Within r²SCAN with HSE06 band edges, Al_N in Al3O3N (R-3m) is found to have a no. of unpaired electrons for defect charge +4 of 0.00, a no. of unpaired electrons for defect charge +2 of 0.00, a no. of unpaired electrons for defect charge +1 of 1, a no. of unpaired electrons for defect charge 0 of 0.00, a no. of unpaired electrons for defect charge -1 of 1 and a no. of unpaired electrons for defect charge -2 of 0.00.
Within DFT (r2SCAN), intermetallic BaSrPdAg (Amm2) is found to have an elastic constant C11 of 49.7 GPa, an elastic constant C12 of 26.0 GPa, an elastic constant C13 of 25.7 GPa, an elastic constant C22 of 48.7 GPa, an elastic constant C23 of 19.7 GPa and an elastic constant C33 of 46.1 GPa.
MgNiC2 (P4/nmm) was studied in DFT (PBEsol) (remark: without LO-TO splitting), where its ω_max(Γ) equals 1520 cm⁻¹.
Within DFT (r2SCAN), Ac2AsH2Cl (P-3m1) is found to have an atomic volume of 22 Å³/atom.